{"formula": "B8 BaO", "case": "nitrogen incorporated on the oxygen sublattice", "xc": "r2SCAN with HSE06 band edges", "transition level above valence band (0/-1) [eV]": 2.13, "transition level below conduction band (0/-1) [eV]": 1.68}
{"formula": "Mg14ZnFeO16", "sg": "Pmmm", "xc": "r2SCAN+U", "rms displacement at 298 K (Fe, a) [Å]": 0.064, "rms displacement at 298 K (Fe, b) [Å]": 0.059, "rms displacement at 298 K (Fe, c) [Å]": 0.060, "rms displacement at 298 K (O, a) [Å]": 0.064, "rms displacement at 298 K (O, b) [Å]": 0.065, "rms displacement at 298 K (O, c) [Å]": 0.064}
{"formula": "tetragonal Ba2SrIn", "sg": "No. 123", "xc": "r2SCAN meta-GGA", "field gradient Vzz (Ba) [×10²¹ V/m²]": 2.10, "field gradient's asymmetry (Ba)": 0.00, "quadrupole coupling size (Ba) [MHz]": 12.0, "highest NQR line (Ba) [MHz]": 6.00, "field gradient Vzz (Sr) [×10²¹ V/m²]": 2.03, "field gradient's asymmetry (Sr)": 0.00}
{"formula": "tetragonal Ag2ScAlTe4", "sg": "No. 82", "case": "at 300 K", "xc": "r2SCAN+rVV10", "median free path (heat carriers) [nm]": 21, "median speed (heat carriers) [km/s]": 1.3, "median lifetime (heat carriers) [ps]": 15}
{"formula": "amorphous Ge30Te37Se33", "xc": "r2SCAN with HSE06's shift", "remark": "a learned potential made the glass; this method failed a lab check: Tauc gap, between like materials", "computed Tauc gap [eV]": 0.886}
{"formula": "orthorhombic LaCu2Au", "sg": "No. 63", "xc": "r2SCAN meta-GGA", "electrons per atom (filled shells, Au 5d)": 9.6, "band centre from the Fermi level (filled shells, Au 5d) [eV]": -5.14}
{"formula": "tetragonal SrLaFeO4", "sg": "No. 107", "xc": "r2SCAN+U", "electrons per atom (filled shells, La 5d)": 1.2, "band centre from the valence band top (filled shells, La 5d) [eV]": -2.75, "electrons per atom (filled shells, La 4f)": 0.2, "band centre from the valence band top (filled shells, La 4f) [eV]": -2.00, "electrons per atom (filled shells, Fe 3d)": 5.7, "band centre from the valence band top (filled shells, Fe 3d) [eV]": -5.52}
{"formula": "hexagonal TaZn2", "sg": "No. 194", "case": "lithium incorporated on the zinc sublattice (6-fold site), 1 in 24", "xc": "HSE12", "density of states within about 0.4 eV of the Fermi level [states/eV per atom]": 0.398}
{"formula": "rhombohedral Ge2Pb7C", "sg": "No. 160", "xc": "r2SCAN meta-GGA", "lowest optical phonon at the zone centre (negative if imaginary) [cm⁻¹]": 14.26}
{"formula": "orthorhombic TiSn3O8", "sg": "No. 71", "xc": "HSE06 hybrid DFT", "density [g/cm³]": 6.332, "mean distance to the nearest neighbour [Å]": 1.998, "lattice constant a [Å]": 6.276, "lattice constant b [Å]": 6.660, "lattice constant c [Å]": 6.675, "mean distance from Sn to its 6 nearest neighbours [Å]": 2.057}
{"formula": "tetragonal LuSi2NbO8", "sg": "No. 82", "case": "on the lattice of ScSi2NbO8", "xc": "DSH+SOC", "computed band gap [eV]": 5.5}
{"formula": "trigonal Cd5Se4S", "sg": "No. 156", "xc": "r2SCAN meta-GGA", "net moment [μB/atom]": 0.0}